Computed values

When V₃Nb₃Ge₂Si [P6̄2m] is calculated with SevenNet-0 (machine-learned potential), the unit-cell volume is 137.2 Å³, the number of formula units Z is 1 and the volume per atom is 15.24 Å³.

When Rb₂UWSb₂O₁₂ [C2/m] is calculated with r²SCAN, the unit-cell volume is 579.6 Å³ and the number of formula units Z is 2.

When SrSc₂S₄ [Cmcm] is calculated with r2SCAN+rVV10, the unit-cell volume (Z = 4) is 601.7 Å³.

When Zr₂SiGeTeSe [Pmm2] is calculated with r²SCAN, the unit-cell volume (6 atoms) is 127.5 Å³.

We ran r2SCAN+D3(BJ) on HgZnSeTe [R3m] and found that its unit-cell volume (hexagonal axes) is 341.9 Å³, its number of formula units Z is 3 and its volume per atom is 28.49 Å³.

We ran MACE-MPA-0 (machine-learned potential) on BaAg₂TiSe₄ [I222] and found that its unit-cell volume is 442.4 Å³, its number of formula units Z is 2 and its volume per atom is 27.65 Å³.

When YGaAlN3 [P21] is calculated with GGA-PBEsol, the unit-cell volume (Z = 2) is 152.7 Å³.

When K2NiF4-type SrLaCoO₄ [I4mm] is calculated with r2SCAN+U, the unit-cell volume is 177.8 Å³ and the number of atoms in the cell is 14.

We ran r²SCAN on AcAlSi₂ [P3̄m1] and found that its unit-cell volume (8 atoms) is 186.2 Å³.

We ran N12 on Au₇Ni₃ [C2/m] and found that its unit-cell volume is 305.7 Å³ and its number of formula units Z is 2.

When wurtzite GaAs [P6₃mc] is calculated with GGA-PBEsol, the unit-cell volume (4 atoms) is 90.64 Å³.

When W₂MoSi₆ [Fmmm] is calculated with MACE-MPA-0 (machine-learned potential), the unit-cell volume is 486.9 Å³, the number of formula units Z is 4 and the volume per atom is 13.53 Å³.

When Te₃MoO₁₂ [P4/m] is calculated with PET-MAD-S 1.6 (machine-learned potential), the unit-cell volume is 207.5 Å³ and the number of atoms in the cell is 16.

When Sr2HfAlO6 [Fm-3m] is calculated with GGA-PBEsol, the unit-cell volume (40 atoms) is 490.1 Å³.

We ran LDA on TiRuAl₃ [P3m1] and found that its unit-cell volume (5 atoms) is 81.81 Å³.

We ran GGA-PBEsol on δ-TiH2 [Fm-3m] and found that its unit-cell volume (Z = 4) is 83.80 Å³.

We ran r2SCAN+rVV10 on AuInTe2 [I-42d] and found that its unit-cell volume (16 atoms) is 525.8 Å³ and its volume per atom is 32.86 Å³.

We ran EAM (force field) on Ni₂CuAl₂ [R3m] (remark: doubtful: it relaxed to a cell whose proportions differ from the given one's by over 8%) and found that its unit-cell volume (hexagonal axes, 15 atoms) is 200.8 Å³.

We ran r2SCAN+D3(BJ)-ATM on Cu2CdSiS4 [Pmn21] and found that its unit-cell volume is 302.0 Å³ and its number of atoms in the cell is 16.

When Ruddlesden-Popper Sr₂CoO₄ is calculated with r²SCAN, the unit-cell volume is 178.6 Å³ and the number of formula units Z is 2.

When Al₃S₄ [Fd3̄m] is calculated with PET-MAD-S 1.6 (machine-learned potential), the unit-cell volume is 1019 Å³, the number of formula units Z is 8 and the volume per atom is 18.20 Å³.

We ran r2SCAN+SOC on LaCe7 [Fm-3m] and found that its unit-cell volume (32 atoms) is 843.3 Å³ and its volume per atom is 26.35 Å³.

We ran HSE06 on HfO2 [P42/nmc] and found that its unit-cell volume (6 atoms) is 65.14 Å³ and its volume per atom is 10.86 Å³.

When MgSb₂O₆ [P4₂/mnm] is calculated with GGA-PBEsol, the unit-cell volume is 203.9 Å³, the number of atoms in the cell is 18 and the volume per atom is 11.33 Å³.